First-principles data

Bi$_{2}$Cu$_{3}$PdO$_{7}$ (10$\bar{2}$) surface (P2/m) by r2SCAN meta-GGA (remark: may be polar) → surface energy 0.76 J/m2
CaB4O7 (Pmn21) by r2SCAN meta-GGA → electron density of states mass 2.2 m_e, effective density of conduction states at 300 K 8.4e+19 per cm³, distance to the next conduction band 0.23 eV, hole mass 4.2 m_e, hole density of states mass 7.5 m_e, effective density of valence states at 300 K 5.2e+20 per cm³
BePb$_{3}$S$_{4}$ (I$\bar{4}$2m) by PET-OMAD-S (machine-learned potential) → lowest optical phonon at the zone centre (negative if imaginary) -50.96 cm⁻¹
PdCrF$_{6}$ (P$\bar{1}$) by r2SCAN+U → energy above hull 42 meV/atom, density 4.72 g/cm³